First-principles data

formula; space group; method; rigidity modulus [GPa]; elastic modulus [GPa]; Poisson's ratio ν; ρ [g/cc]; bulk modulus of elasticity [GPa]; Ranganathan–Ostoja-Starzewski anisotropy index; measured
NbBr4 (niobium tetrabromide); C2/m; r²SCAN+rVV10; 10.3; 26.2; 0.27; 4.77; 16.6; 2.6; NbBr4 (orthorhombic): density = 4.86 g/cm³ (X-ray density)